Calculated properties

NiTe (space group R-3m), -2% axial strain in the [1-100] direction by PBEsol+DMFT → largest lasting moment of a d shell in the paramagnet 0.076 μB, largest instantaneous moment of a d shell 1.007 μB, mass enhancement of the quasiparticles 1.315
Ni<sub>7</sub>Si (space group Fm-3m), [111] axis strained by +2.4%, remaining dimensions unchanged by PBEsol+DMFT → largest lasting moment of a d shell in the paramagnet 0.275 μB, largest instantaneous moment of a d shell 1.044 μB, mass enhancement of the quasiparticles 1.905
CdI2-type TiTe<sub>2</sub> by PBEsol+DMFT → largest lasting moment of a d shell in the paramagnet 0.099 μB, largest instantaneous moment of a d shell 1.546 μB, mass enhancement of the quasiparticles 1.149
Zr2TiSn (space group P4/mmm) by PBEsol+DMFT → largest lasting moment of a d shell in the paramagnet 0.370 μB, largest instantaneous moment of a d shell 1.679 μB, mass enhancement of the quasiparticles 1.128
WCo<sub>3</sub>CuAl<sub>3</sub> (space group P4mm) by PBEsol+DMFT → largest lasting moment of a d shell in the paramagnet 1.245 μB, largest instantaneous moment of a d shell 1.712 μB, mass enhancement of the quasiparticles 2.519
Mn<sub>6</sub>CAs<sub>2</sub> (space group P-31m), P = 10 GPa by PBEsol+DMFT → largest lasting moment of a d shell in the paramagnet 0.617 μB, largest instantaneous moment of a d shell 2.083 μB, mass enhancement of the quasiparticles 1.743
cubic Laves phase NbCr<sub>2</sub>, Sn atom occupying a Nb lattice site (Sn<sub>Nb</sub>), 1/8 substitution by PBEsol+DMFT → largest lasting moment of a d shell in the paramagnet 0.242 μB, largest instantaneous moment of a d shell 2.014 μB
V<sub>2</sub>InO<sub>6</sub> (space group C2/m), +2.25% biaxial (001) strain at constant perpendicular cell length by PBEsol+DMFT → largest lasting moment of a d shell in the paramagnet 0.455 μB, largest instantaneous moment of a d shell 1.496 μB, mass enhancement of the quasiparticles 1.728